With PBEsol, we obtain for LiGaO2 (I-42d) a volume of the conventional unit cell (Z = 4) of 172.5 Å³.
With SevenNet-l3i5 (machine-learned potential), we obtain for InAg2AsO4 (I-42m) a unit cell volume (16 atoms) of 272.8 Å³.
Calculations on PbGeBr$_6$ (#148) with rev-vdW-DF2 yield a conventional cell volume (hexagonal axes) of 769.2 Å³ and a number of atoms in the cell of 24.
With PBEsol, we obtain for NaLiNb$_2$O$_6$ (#146) a conventional cell volume (hexagonal axes) of 340.2 Å³ and a number of formula units Z of 3.
Calculations on tetragonal tungsten silicide (#139) with PBE yield a unit cell volume (6 atoms) of 81.93 Å³.
Calculations on GeHfO$_3$ (#160) with MACE-MPA-0 (machine-learned potential) yield a volume of the conventional unit cell (hexagonal axes, Z = 3) of 218.3 Å³.
With HSE06, we obtain for CoNi$_4$Au$_3$ (#65) (remark: doubtful: the cell isn't fully relaxed) a conventional cell volume (16 atoms) of 228.2 Å³.
Calculations on CaHg$_2$Te$_3$ (#9) with r2SCAN+rVV10 yield a volume of the unit cell of 771.8 Å³ and a number of atoms in the cell of 24.
With r2SCAN, we obtain for SnZrO$_3$ (#38) a cell volume V of 145.6 Å³ and a number of formula units Z of 2.
With PBE, we obtain for Ni$_2$SiGe$_2$ (#194) a unit cell volume (10 atoms) of 144.3 Å³.
Calculations on FeCo$_7$ (#25) with EAM (force field) yield a unit cell volume (8 atoms) of 89.24 Å³ and a volume per atom of 11.15 Å³.
With PBEsol, we obtain for MgHg$_3$Te$_4$ (#6) a volume of the unit cell of 274.6 Å³ and a number of formula units Z of 1.
Calculations on hcp metallic silver (#194) with r2SCAN yield a cell volume of 34.65 Å³, a number of atoms in the cell of 2 and a volume per atom of 17.32 Å³.
With r2SCAN+rVV10, we obtain for Ca$_2$MgCu$_2$ (#15) a cell volume of 455.8 Å³ and a number of atoms in the cell of 20.
Calculations on Mg3HgZn4Se8 (P3m1) with HSE06 yield a volume of the conventional unit cell (16 atoms) of 401.4 Å³ and a volume per atom of 25.08 Å³.
With N12-SX, we obtain for zinc-blende GaAs (F-43m) a unit cell volume (8 atoms) of 184.5 Å³.
With SOGGA11, we obtain for TaWCo3Cu (R3m) a conventional cell volume (hexagonal axes) of 234.9 Å³ and a number of formula units Z of 3.
With r2SCAN+rVV10, we obtain for Na$_3$NpTi$_2$Te$_6$ (#12) a cell volume of 689.5 Å³ and a number of formula units Z of 2.
With PBEsol, we obtain for In$_2$AlAs$_3$ (#156) a unit cell volume (12 atoms) of 315.5 Å³ and a volume per atom of 26.29 Å³.
With PBEsol, we obtain for Sc3Fe2AlO9 (Cmmm) a unit-cell volume of 288.9 Å³ and a number of atoms in the cell of 30.
With r2SCAN, we obtain for SrAg$_{10}$Al$_2$ (#129) a unit-cell volume of 485.7 Å³ and a number of atoms in the cell of 26.
Calculations on Pr7AlNb8O32 (C2) with r2SCAN yield a conventional cell volume (96 atoms) of 1278 Å³.
Calculations on Cu$_2$GeO$_4$ (#121) with r2SCAN yield a conventional cell volume of 162.6 Å³ and a number of formula units Z of 2.
Calculations on Ru2B3 (P63/mmc) with PET-MAD-S 1.6 (machine-learned potential) yield a unit-cell volume (10 atoms) of 93.83 Å³.
Calculations on Pt$_2$Zn (#139) with r2SCAN yield a volume of the unit cell of 87.12 Å³ and a number of atoms in the cell of 6.
With GFN1-xTB (tight binding), we obtain for GeC (germanium carbide) (#156) a unit cell volume (Z = 5) of 124.2 Å³.
Calculations on BaSeS (#11) with rev-vdW-DF2 yield a unit cell volume (6 atoms) of 178.7 Å³.
With r2SCAN, we obtain for Sn (R-3) a unit-cell volume (hexagonal axes) of 755.6 Å³ and a number of atoms in the cell of 24.
With r2SCAN, we obtain for Sr$_2$MgGa$_3$ (#69) a unit cell volume of 1267 Å³ and a number of atoms in the cell of 48.
Calculations on ScAlBr$_2$Cl$_4$ (#2) with PET-OMat-S (machine-learned potential) yield a unit cell volume of 200.6 Å³ and a number of formula units Z of 1.
Calculations on YInN$_2$ (#123) with r2SCAN yield a unit-cell volume of 55.14 Å³, a number of atoms in the cell of 4 and a volume per atom of 13.78 Å³.
With r2SCAN, we obtain for Ga$_4$Al$_2$O$_9$ (#165) a cell volume of 277.8 Å³ and a number of formula units Z of 2.